Simulation summary

Pb2ZnSnTe4 [#160] was studied in r2SCAN meta-GGA, where its formation enthalpy equals -0.36 eV per atom.
Within HSE06 hybrid DFT, Li3CoC4 [#71] is found to have a formation enthalpy of 0.17 eV per atom.
Within r2SCAN meta-GGA, Y6Mg23Ru [#225] is found to have a formation enthalpy of -0.11 eV per atom.
HfMnRhGe [#216] was studied in HSE06 hybrid DFT, where its formation enthalpy equals -0.33 eV per atom.